We ran DFT (r2SCAN) on CeNi2Si2 (I4/mmm) and found that its unit-cell volume is 153.7 Å³ and its number of atoms in the cell is 10.
We ran DFT (r2SCAN) on AgCs₂F₅ (F222, #22) and found that its unit-cell volume is 707.5 Å³ and its number of formula units Z is 4.
When ZrHfSiO₆ (C2, #5) is calculated with DFT-PBE, the unit-cell volume is 436.3 Å³, the number of formula units Z is 4 and the volume per atom is 12.12 Å³.
We ran hybrid DFT (HSE06) on GaCo₃Mn₅Nb₃ (P3m1, #156) and found that its unit-cell volume is 146.5 Å³, its number of formula units Z is 1 and its volume per atom is 12.21 Å³.
When Si₆Ge₅Sn (P3m1, #156) is calculated with DFT-PBEsol, the unit-cell volume is 267.1 Å³ and the number of atoms in the cell is 12.
When LaCoN (P42/mmc) is calculated with DFT (r2SCAN), the unit-cell volume (6 atoms) is 99.78 Å³ and the volume per atom is 16.63 Å³.
When Ti3TaC (Pm-3m) is calculated with r²SCAN+D3(BJ)+SOC, the unit-cell volume is 73.72 Å³ and the number of formula units Z is 1.
When ZnCdO₂ (P4/mmm, #123) is calculated with DFT-PBEsol, the unit-cell volume is 46.21 Å³, the number of formula units Z is 1 and the volume per atom is 11.55 Å³.
When AuRuSr₂N (P4/mmm, #123) is calculated with DFT (r2SCAN), the unit-cell volume is 109.9 Å³ and the number of formula units Z is 1.
We ran hybrid DFT (HSE06) on TaNi₂LaO₆ (R3, #146) and found that its unit-cell volume (hexagonal axes, 30 atoms) is 355.5 Å³.
When InKI₄ (I4̄, #82) is calculated with DFT (r2SCAN), the unit-cell volume (Z = 2) is 598.0 Å³.
We ran rev-vdW-DF2 on MoAuLiCl₆ (R3, #146) and found that its unit-cell volume (hexagonal axes, Z = 3) is 605.2 Å³.
When Zn₂SeTe (P4̄m2, #115) is calculated with DFT-PBEsol, the unit-cell volume is 100.5 Å³ and the number of formula units Z is 1.
When Co₂CuSe₃ (Cmcm, #63) is calculated with r²SCAN+rVV10, the unit-cell volume (Z = 4) is 433.9 Å³ and the volume per atom is 18.08 Å³.
When ordered Mg₀.₇₅Zn₀.₂₅O (Cmmm, #65) is calculated with MACE-MPA-0 (machine-learned potential), the unit-cell volume (16 atoms) is 156.1 Å³.
We ran DFT (r2SCAN) on InPt₂Ti₂ (P4/mbm, #127) and found that its unit-cell volume (10 atoms) is 171.1 Å³ and its volume per atom is 17.11 Å³.
When ZnBaPF (P4/nmm, #129) is calculated with hybrid DFT (HSE06), the unit-cell volume (Z = 2) is 164.2 Å³ and the volume per atom is 20.52 Å³.
We ran DFT-PBEsol on TiMn₂S₄ (C2/m, #12) and found that its unit-cell volume (14 atoms) is 212.3 Å³.
When HfCuO₃ (Cc, #9) is calculated with DFT (r2SCAN), the unit-cell volume (Z = 4) is 228.6 Å³.
We ran DFT (r2SCAN) on RhBiCaO₆ (P3̄1c, #163) and found that its unit-cell volume is 245.3 Å³, its number of atoms in the cell is 18 and its volume per atom is 13.63 Å³.
When Ag2GaBO4 (I-4) is calculated with DFT (r2SCAN), the unit-cell volume (Z = 2) is 179.8 Å³ and the volume per atom is 11.24 Å³.
We ran PET-OMat-S (machine-learned potential) on Pd₂PtFe₂Mn (P1̄, #2) and found that its unit-cell volume is 85.55 Å³ and its number of atoms in the cell is 6.
We ran r²SCAN+D3(BJ) on PtAs₂ (P3̄m1, #164) and found that its unit-cell volume is 54.45 Å³ and its number of atoms in the cell is 3.
We ran DFT (r2SCAN) on NiNb₂ (P6₃/mmc, #194) and found that its unit-cell volume (Z = 2) is 93.19 Å³.